Simulation summary

* NiCu5Al4 (P3m1): DFT-PBEsol unit cell volume 129.1 Å³, number of formula units Z 1, volume per atom 12.91 Å³
* Zr2Ir2Al (Immm): DFT-r2SCAN unit cell volume 180.6 Å³, number of formula units Z 2
* zinc-blende CdSe (F-43m): r2SCAN+D4 unit cell volume 228.2 Å³, number of formula units Z 4
* Ga7PAs6 (R3): GFN1-xTB (tight binding) unit cell volume (hexagonal axes) 1000 Å³, number of atoms in the cell 42